[r2SCAN+U] FeCrV2O8 (C2/m): E_above_hull = 15 meV/atom, mass density = 3.91 g/cm³
[r2SCAN] KLa2GaO5 (I4/mcm): E_above_hull = 37 meV/atom, cohesive energy (E_coh) = 5.78 eV atom⁻¹, mass density = 5.68 g/cm³
[r2SCAN+U+rVV10] Ni(NH2SO3)2·4H2O (P-1): E_above_hull = 60 meV/atom, mass density = 2.26 g/cm³
[r2SCAN+U] YCrF6 (Fm-3m): E_above_hull = 47 meV/atom, mass density = 3.12 g/cm³
[r2SCAN+U] KFe3(CO3)4 (C2): E_above_hull = 35 meV/atom, mass density = 3.43 g/cm³
[r2SCAN] RbNbO(AsO4)Cl (P4/nmm): E_above_hull = 10 meV/atom, cohesive energy (E_coh) = 4.97 eV atom⁻¹, mass density = 3.53 g/cm³
[r2SCAN+rVV10] VSBr (P2_1/m): E_above_hull = 6 meV/atom, cohesive energy (E_coh) = 4.37 eV atom⁻¹, mass density = 4.15 g/cm³
[r2SCAN+rVV10] Cs2TlHCl6 (I4mm): E_above_hull = 18 meV/atom, cohesive energy (E_coh) = 2.92 eV atom⁻¹, mass density = 3.93 g/cm³, heat of formation with spin-orbit effects included = -1.503 eV atom⁻¹
[r2SCAN] YbCoH3 (Pm-3m): E_above_hull = 2 meV/atom, cohesive energy (E_coh) = 3.28 eV atom⁻¹, mass density = 9.05 g/cm³, heat of formation with spin-orbit effects included = -0.524 eV atom⁻¹
[r2SCAN] PbPrO2Cl (P2_1/m) (remark: 4f levels left out): E_above_hull = 18 meV/atom, mass density = 6.16 g/cm³, heat of formation with spin-orbit effects included = -2.457 eV atom⁻¹
[r2SCAN] AgS2O6F2 (silver(II) fluorosulfate) (P2_1/c): E_above_hull = 0.0 meV/atom, cohesive energy (E_coh) = 3.83 eV atom⁻¹, mass density = 3.09 g/cm³
[r2SCAN+rVV10] Cs2Mg(SCN)4·2H2O (C2/c): E_above_hull = 99 meV/atom, cohesive energy (E_coh) = 4.52 eV atom⁻¹, mass density = 2.58 g/cm³